Computed values

As1 O4 Sb1 [P2$_{1}$/m]; G0W0 with the Bethe-Salpeter equation (from r2SCAN) (remark: estimated for the indirect exciton, with the direct one at 5.19 eV); computed optical energy gap from BSE on top of G0W0 4.97 eV